Simulation summary

Calculations on monoclinic CSi2N4 (No. 11) with DFT-PBEsol yield a cell volume of 126.2 Å³, a number of atoms in the cell of 14 and a volume per atom of 9.012 Å³.

Calculations on rhombohedral HfZrO2S2 (No. 166) with r2SCAN+rVV10 yield a volume of the unit cell (hexagonal axes, 36 atoms) of 598.0 Å³.

With DFT-r2SCAN, we obtain for MnFe3B4 (Pmm2) a volume of the conventional unit cell of 65.52 Å³ and a number of atoms in the cell of 8.

Calculations on triclinic Zn2Sn2PBi2Sb (No. 1) with PET-OMAD-S (machine-learned potential) yield a volume of the conventional unit cell (8 atoms) of 237.8 Å³ and a volume per atom of 29.72 Å³.

Calculations on cubic BaTaO3 (No. 221) with DFT-r2SCAN yield a volume of the unit cell (Z = 1) of 68.71 Å³.

Calculations on Ba2CaSrTaNbO9 (P3m1) with DFT-PBEsol yield a conventional cell volume (Z = 1) of 227.5 Å³ and a volume per atom of 15.16 Å³.

Calculations on trigonal TiWN (No. 156) with PET-MAD-S 1.6 (machine-learned potential) yield a cell volume V (3 atoms) of 36.04 Å³ and a volume per atom of 12.01 Å³.

With SevenNet-l3i5 (machine-learned potential), we obtain for hexagonal YScCO (No. 186) a conventional cell volume of 122.6 Å³ and a number of atoms in the cell of 8.